First-principles data

compound; space group; method; volume of the unit cell (8 atoms) [Å³]
rock-salt lead monoselenide; Fm-3m; SCAN; 233.0